Computed values

r2SCAN+rVV10 predicts that PbO (#39) has a closest Pb–O contact distance of 2.22 Å.